DFT results

According to r²SCAN, Mg4PdZn2 (R-3m) has a hull distance of 72 meV per atom, a cohesive energy (E_coh) of 2.23 eV atom⁻¹, a Fermi-level density of states of 0.31 per eV per atom, a bare Sommerfeld coefficient of 5.04 mJ/(mol K²) and a D_calc of 4.30 g/cm^3.